Simulation summary

Compound  Space group  System  Method  Result
RuAl2  Pnma  -  PBEsol+DMFT  electronic heat capacity coefficient γ 3.777 mJ/(mol K²)
ordered CdSnSb1.5As0.5  C2  -  r2SCAN+rVV10  energy above hull 9 meV/atom; cohesive energy 2.71 eV/atom; states at Fermi level 0.002 per eV per atom; unenhanced Sommerfeld coefficient 0.024 mJ/(mol K²); density 5.73 g/cm³; formation energy with spin-orbit coupling -0.077 eV/atom
rutile VO2  P42/mnm  at 10 GPa  PBEsol+DMFT  electronic heat capacity coefficient γ 17.133 mJ/(mol K²)
La2Rh2Sb  P4/mbm  -  DFT (r2SCAN)  energy above hull 128 meV/atom; cohesive energy 5.18 eV/atom; states at Fermi level 0.65 per eV per atom; unenhanced Sommerfeld coefficient 7.60 mJ/(mol K²); density 8.65 g/cm³; formation energy with spin-orbit coupling -0.922 eV/atom
Ga4BiAs3  Amm2  -  r2SCAN+rVV10  volume at 300 K 24.80 Å³/atom; density at 300 K 5.96 g/cm³; static bulk modulus 64 GPa; bulk modulus at 0 K 63 GPa; bulk modulus at 300 K 62 GPa; heat capacity at constant pressure at 300 K 188.8 J/(mol K)
ScTiGa2  P4/mmm  -  DFT (r2SCAN)  energy above hull 48 meV/atom; cohesive energy 4.15 eV/atom; states at Fermi level 0.36 per eV per atom; unenhanced Sommerfeld coefficient 3.36 mJ/(mol K²); density 5.61 g/cm³
CaCuCl4  I4/mcm  -  PBEsol+DMFT  electronic heat capacity coefficient γ 9.384 mJ/(mol K²)
Ba2LaMg9  R-3m  -  DFT (r2SCAN)  energy above hull 50 meV/atom; cohesive energy 2.01 eV/atom; states at Fermi level 0.81 per eV per atom; unenhanced Sommerfeld coefficient 22.9 mJ/(mol K²); density 2.91 g/cm³
Zr2AuIn  I4/mmm  -  DFT (r2SCAN)  energy above hull 43 meV/atom; cohesive energy 4.77 eV/atom; states at Fermi level 0.72 per eV per atom; unenhanced Sommerfeld coefficient 6.80 mJ/(mol K²); density 9.95 g/cm³; formation energy with spin-orbit coupling -0.496 eV/atom
Ca3Y3AgS8  R-3m  -  DFT (r2SCAN)  isochoric heat capacity (50 K) 98 J/(mol K); isochoric heat capacity (100 K) 220 J/(mol K); isochoric heat capacity (200 K) 321 J/(mol K); isochoric heat capacity (298 K) 348 J/(mol K); isochoric heat capacity (600 K) 368 J/(mol K); isochoric heat capacity (1000 K) 372 J/(mol K)
Rb6SiF12  R-3  -  DFT (r2SCAN)  energy above hull 89 meV/atom; cohesive energy 3.82 eV/atom; states at Fermi level 0.67 per eV per atom; unenhanced Sommerfeld coefficient 30.0 mJ/(mol K²); density 3.25 g/cm³
NbW3  Pm-3n  -  PBEsol+DMFT  electronic heat capacity coefficient γ 7.804 mJ/(mol K²)